lanthanum silver bismuth oxide LaAgBiO [P4/nmm, tetragonal] by DFT (r2SCAN) → density of states at the Fermi level with spin-orbit coupling 0.27 per eV per atom
Ca2ZnSb2 [Ibam] by r²SCAN+rVV10 → density of states at the Fermi level with spin-orbit coupling 0.06 per eV per atom
Er-Ni-Sn compound ErNiSn [Pnma, orthorhombic] by DFT (r2SCAN) → density of states at the Fermi level with spin-orbit coupling 0.50 per eV per atom
TaFe2 [Fd-3m] by DFT (r2SCAN) → density of states at the Fermi level with spin-orbit coupling 0.88 per eV per atom, SOC-corrected cohesive energy 5.66 eV atom⁻¹
La8As3PTe4 [R-3m] by r²SCAN+rVV10 → density of states at the Fermi level with spin-orbit coupling 0.43 per eV per atom
Ag8Te2S [C2/m, monoclinic] by DFT (r2SCAN) → density of states at the Fermi level with spin-orbit coupling 0.28 per eV per atom
ScNiSb2 [P4/nmm] by DFT (r2SCAN) → density of states at the Fermi level with spin-orbit coupling 0.59 per eV per atom
Nb-Pt-Zn compound NbPt6Zn [P4/mmm, tetragonal] by DFT (r2SCAN) → density of states at the Fermi level with spin-orbit coupling 0.51 per eV per atom, SOC-corrected cohesive energy 5.42 eV atom⁻¹
calcium yttrium hafnium phosphide CaY2HfP4 [P2/m, monoclinic] by DFT (r2SCAN) → density of states at the Fermi level with spin-orbit coupling 0.11 per eV per atom, SOC-corrected cohesive energy 5.33 eV atom⁻¹
HfZn16 [Cmcm] by DFT (r2SCAN) → density of states at the Fermi level with spin-orbit coupling 0.22 per eV per atom, SOC-corrected cohesive energy 1.81 eV atom⁻¹
Mg-W-Ru compound MgWRu2 [P4/mmm, tetragonal] by DFT (r2SCAN) → density of states at the Fermi level with spin-orbit coupling 0.33 per eV per atom, SOC-corrected cohesive energy 5.51 eV atom⁻¹
Sr2CuAuP2 [P-6m2] by DFT (r2SCAN) → density of states at the Fermi level with spin-orbit coupling 0.09 per eV per atom